LiYb3Cd2 intermetallic (P-3m1) by r2SCAN -> σ_abs/V for a small spherical nanoparticle in water at λ = 400–700 nm 33 μm²/μm³, σ_abs/V for a small spherical nanoparticle in water at λ = 700–1350 nm 5.8 μm²/μm³